Ti2CoPd (P4/mmm) / DFT-r2SCAN / density of states at the Fermi energy: 0.98 per eV per atom
Sr2Au4Zn5 (Fmmm) / DFT-r2SCAN / density of states at the Fermi energy: 0.43 per eV per atom
VCr2Ru5 (Fmm2) / DFT-r2SCAN / density of states at the Fermi energy: 0.92 per eV per atom
Ca2FeO4 (I4/mmm) / r²SCAN+U / density of states at the Fermi energy: 0.086 per eV per atom